Calculated properties

## TiMoN2 (R-3m)
DFT-PBEsol results
cell volume (hexagonal axes, 12 atoms): 114.7 Å³
volume per atom: 9.559 Å³

## CaInSiH (P3m1, #156)
PET-MAD-S 1.6 (machine-learned potential) results
cell volume (Z = 1): 79.69 Å³

## galena (PbS) (Fm-3m)
DFT-PBEsol results
cell volume: 215.0 Å³
number of atoms in the cell: 8

## Cu (Im-3m)
HSE03 results
cell volume (2 atoms): 24.12 Å³